Compound	Space group	System	Method	Remark	Result
NiAl (110) in contact with tungsten carbide-type TaN (101̄0)	-	-	r2SCAN+rVV10	-	ideal work of separation 1.75 J/m2; work of adhesion (capped at twice the metal surface energy) 1.75 J/m2; contact angle 97 degrees; film–substrate separation 1.89 Å
K₂GeAs₂	Ibam, orthorhombic	Si_As	HSE06 hybrid DFT	further charges may be stable	charge-state transition level (1-/0) referenced to the VBM 0.99 eV; charge-state transition level (1-/0) under the CBM 0.59 eV
rubidium bismuth arsenide Rb₃Bi₂As	C2/c, monoclinic	-	r2SCAN+rVV10	-	ρλ along the worst axis 381 ×10⁻¹⁶ Ω m²
SrAu2SnS4	I222	(010) surface, ending in AuS2 over SrSn	r2SCAN+rVV10	-	surface energy 0.49 J/m2
Co2PdZn2	P4/mmm	-	r2SCAN+DMFT at 600 K with a fixed double counting	-	relative DMFT spectral weight of the magnetic ions at the poorer gap edge (taken as 0 for no gap or a gap set by a wide band) 0.00 %
CsNa₃P₄O₁₂·4H₂O	Imm2, orthorhombic	-	r2SCAN shifted to the HSE06 gap	-	RI at 589 nm (along a) 1.51; index of refraction for b-polarized light (589 nm) 1.49; n (E ∥ c, λ = 589 nm) 1.52
CdIn₄As₄S	R3m, rhombohedral	Li_Cd, at the allowed chemical potentials that minimize its formation energy	r2SCAN+rVV10 with HSE06 band edges	-	ΔH_f (E_F = E_VBM + E_g/2) 0.62 eV
AgCdHgBSe4	I-4	+3% uniaxial strain along [100]	HSE06 hybrid DFT	-	calculated smallest valence-to-conduction band gap at the same k-point 0.820 eV; strain-induced change in total energy 2.856 meV/atom; tension-positive uniaxial stress 1.325 GPa
Co₂O(SO₄)	C2/m, monoclinic	-	r2SCAN meta-GGA	-	mass density 4.29 g/cm³; formation energy ΔE_cp relative to the most competing phases 105 meV/atom; E_coh per atom 4.60 eV per atom
intermetallic Pd₃Bi₄	C2/m, monoclinic	-	r2SCAN meta-GGA	-	elastic modulus c11 120 GPa; elastic modulus c12 68.5 GPa; elastic modulus c13 55.1 GPa; elastic modulus c22 115 GPa; elastic modulus c23 84.6 GPa; elastic modulus c33 114 GPa
ML antimonene on an Ag (110) electrode	-	-	r2SCAN+rVV10 with HSE06 band edges	this method failed a lab check: a barrier's change between two contacts, against spectra	n-type Schottky barrier 0.629 eV; p-type Schottky barrier 0.840 eV
NiP₂O₆	C2/c, monoclinic	-	r2SCAN+U	-	shear elastic modulus 47 GPa; modulus of elasticity 118 GPa
AlTi2O5	Cmcm	-	r2SCAN+U	-	bulk modulus B_0 201 GPa
tantalum palladium phosphide TaPd₂P₂	P3̄m1, trigonal	-	HSEsol	-	minimum optical phonon frequency ω_min at the Γ point (imaginary modes negative) 118.1 cm^-1
Na₂MnSi₂O₆	Pnnm, orthorhombic	-	r2SCAN+U	-	total magnetic moment per atom 0.00 μ_B/atom
ScPdZn4	F-43m	-	r2SCAN meta-GGA	-	site-projected magnetic moment of Sc 0.13 μ_B; site-projected magnetic moment of Pd 0.09 μ_B
magnesium silver gallium selenide Mg₂AgGaSe₄	I4̄2m, tetragonal	applied [100]–[001] shear of +2.25%	HSE06 hybrid DFT	-	calculated VBM–CBM gap 2.46 eV
Na₂HgO₂ (001) (I4/mmm)/MgGeN₂ (010) (Pna2₁) interface	-	-	r2SCAN+rVV10 with HSE06 band edges	-	VBO (film relative to the substrate) 0.20 eV; CBO (film relative to the substrate) -1.18 eV
Ag₂PbSTe₂	Cmc2₁, orthorhombic	-	optB86b-vdW	-	near-Fermi-level density of states (DOS, window half-width ≈ 0.4 eV) 0.573 states/eV per atom
aluminum tin oxide AlSnO₃	P3̄1m, trigonal	-	r2SCAN meta-GGA	-	298 K rms displacement ⟨u_c²⟩^(1/2) of aluminum atoms 0.080 Å; rms thermal displacement of Al atoms normal to the c axis at 298 K 0.062 Å; 298 K rms displacement ⟨u_c²⟩^(1/2) of tin atoms 0.063 Å; rms thermal displacement of Sn atoms normal to the c axis at 298 K 0.068 Å; 298 K rms displacement ⟨u_c²⟩^(1/2) of oxygen atoms 0.090 Å; rms thermal displacement of O atoms normal to the c axis at 298 K 0.073 Å
copper magnesium titanium selenide Cu₂MgTiSe₄	I4̄2m, tetragonal	-	r2SCAN meta-GGA	signs depend on the cell's orientation	second-harmonic generation coefficient d14 -92.7 pm/V
C7H6CuN4	Cmcm	-	r2SCAN+rVV10	-	hydrostatic pressure coefficient of the energy gap 2.1 meV/GPa; calculated band gap volume deformation potential -0.05 eV; calculated volume deformation potential of the minimum direct band gap -0.05 eV; logarithmic derivative of the magnetic moment with respect to volume 0.04; inverse volume compressibility 21.6 GPa
Sr2RhPdIn4	Amm2	-	r2SCAN meta-GGA	-	heat of formation -0.65 eV per atom
Tb₃CuSiS₇	P6₃, hexagonal	-	r2SCAN meta-GGA	-	bulk modulus B_0 76 GPa
Rb2HfSi2O7	P21/m	-	r2SCAN meta-GGA	-	minimum Si–O interatomic distance 1.61 Å; minimum Hf–O interatomic distance 2.06 Å; minimum Rb–O interatomic distance 2.91 Å
rhenium telluride ReTe₂	P1̄, triclinic	2D slab, 2-layer slab	HSE06+D3	-	surface electron affinity (EA) 3.64 eV
Gd₃Ga₅O₁₂ (110) (Ia3̄d)/InP (110) (F4̄3m) interface	-	-	r2SCAN+rVV10 with HSE06 band edges	4f levels left out	VBO (film relative to the substrate) -2.34 eV; CBO (film relative to the substrate) 1.48 eV
Eu₅Cd₂Sb₅F	Cmcm, orthorhombic	-	r2SCAN+rVV10	-	D(E_F) 0.33 per eV per atom
intermetallic TaMo	Fd3̄m, cubic	-	SCAN	doubtful: it includes the strain energy of another functional's geometry	heat of formation -0.10 eV per atom
intermetallic Mn₂InAl	P4/mmm, tetragonal	-	r2SCAN meta-GGA	doubtful	minimum optical phonon frequency ω_min at the Γ point (imaginary modes negative) 105.7 cm^-1
NbRu2Al	Fm-3m	+1.5% biaxial strain in the (001) plane	PET-OMat-S (machine-learned potential)	-	minimum optical phonon frequency ω_min at the Γ point (imaginary modes negative) 186.1 cm^-1
In2GaP2As	Immm	at 20 GPa	r2SCAN meta-GGA	-	reflectance (589 nm) 36.76 %; refractive index at 589 nm 3.885; refractive index at 193 nm 1.093; imaginary refractive index (193 nm) 2.250